First-principles data

r²SCAN gives tetragonal Ti$_{2}$CuIn in P4/mmm, tetragonal (remark: doubtful; other calculations of this phase find no net moment) a net moment of 2.15 μB/formula unit.

r²SCAN predicts that HgBe2O3 in Cmmm has a magnetic moment per formula unit of 0.00 μB.

r²SCAN predicts that cubic KReO$_{3}$ in Pm-3m, cubic has a magnetic moment of 0.00 μB/formula unit.

HSE06 predicts that tetragonal Al$_{2}$CTe in I-42d, tetragonal has a magnetic moment of 0.00 μB per formula unit.

HSE06 predicts that MoHfV2Se8 in Cmmm (remark: another spin order may be lower) has a magnetic moment of 4.01 μB per formula unit.

r²SCAN predicts that orthorhombic LaPaS$_{3}$ in Pnma, orthorhombic has a magnetic moment per formula unit of 0.00 μB.

r²SCAN predicts that tetragonal LiIr$_{2}$O$_{6}$ in P4$_{2}$/mnm, tetragonal has a total spin moment of 0.00 μB/formula unit.

r²SCAN predicts that BeNiO3 in P63/m has a net moment of 0.00 μB/formula unit.

r²SCAN predicts that CsW2O6 in Fd-3m has a magnetic moment of 1.00 μB/formula unit.

r2SCAN+U predicts that trigonal BaSrCa$_{3}$V$_{3}$O$_{13}$ in P-3, trigonal has a net magnetic moment of 0.00 μB/formula unit.

r²SCAN gives CsCuO in Cmcm a total magnetic moment of 0.00 μB per formula unit.

r2SCAN+rVV10 predicts that tetragonal CsPb$_{2}$Br$_{5}$ in I4/mcm, tetragonal has a magnetic moment per formula unit of 0.00 μB.